DFT results

RbSn2BrCl4 [I4/mcm] was studied in hybrid DFT (HSE06), where its calculated energy band gap equals 3.4 eV.

Mg10MnBi6Te2 [Pm] was studied in hybrid DFT (HSE06), where its calculated energy band gap equals 0.8 eV.